We ran r2SCAN meta-GGA on CaMg2In3 (P63/mmc, #194) and found that its unit cell volume is 301.9 Å³ and its number of formula units Z is 2. When Ca4N2Cl (R-3m, #166) is calculated with r2SCAN meta-GGA, the unit-cell volume (hexagonal axes) is 445.0 Å³, the number of atoms in the cell is 21 and the volume per atom is 21.19 Å³. We ran r2SCAN meta-GGA on Sr2OTe (P4/nmm, #129) and found that its unit cell volume is 219.0 Å³ and its number of formula units Z is 2. When Ag2SbGaO4 (P-3m1, #164) is calculated with MACE-MPA-0 (machine-learned potential), the unit cell volume is 118.2 Å³ and the number of formula units Z is 1. When GeSi2N4 (Pm, #6) is calculated with DFT (PBEsol), the cell volume is 154.9 Å³ and the number of formula units Z is 2. We ran PET-OMAD-S (machine-learned potential) on TaZnAl2 (P4/mmm, #123) and found that its unit cell volume (Z = 1) is 60.56 Å³. When V3RhPt4 (Amm2, #38) is calculated with DFT (PBEsol), the conventional cell volume is 221.9 Å³ and the number of formula units Z is 2. We ran r2SCAN meta-GGA on Ba2RuCdO6 (Fm-3m, #225) and found that its cell volume V is 572.9 Å³ and its number of formula units Z is 4.